TiBa2GeO6 (Fm-3m, cubic) by DFT (r2SCAN) => cell volume V (40 atoms) 493.2 Å³
BTe (P63/mmc) by r2SCAN+rVV10 => cell volume V 166.9 Å³, number of atoms in the cell 8
Ga5P3As2 (I-4m2, tetragonal) by DFT (r2SCAN) => cell volume V (20 atoms) 424.2 Å³, volume per atom 21.21 Å³
Au4Cr (I4/m, tetragonal) by r2SCAN+rVV10 => cell volume V (10 atoms) 167.6 Å³, volume per atom 16.76 Å³
SnPb2MgTe2S2 (P2/m, monoclinic) by DFT (r2SCAN) => cell volume V (Z = 1) 226.6 Å³
MnCd2Cl6 (P-31m, trigonal) by optPBE-vdW => cell volume V 226.0 Å³, number of atoms in the cell 9
Cu4CdS4Se (R3m, rhombohedral) by PET-MAD-S 1.6 (machine-learned potential) => cell volume V (hexagonal axes) 571.9 Å³, number of atoms in the cell 30
Li3ClI2 (Imm2, orthorhombic) by hybrid DFT (HSE06) => cell volume V 339.7 Å³, number of formula units Z 2
GaSr2CsO4 (Cmcm, orthorhombic) by DFT (r2SCAN) => cell volume V 571.5 Å³, number of atoms in the cell 32
β-MoGe2 (I4/mmm) by DFT-PBEsol => cell volume V (Z = 2) 88.99 Å³
InAlS3 (Cmc21) by rVV10 => cell volume V (20 atoms) 459.0 Å³, volume per atom 22.95 Å³
SnIn2Cu2Sb (P-4m2, tetragonal) by DFT (r2SCAN) => cell volume V (6 atoms) 130.8 Å³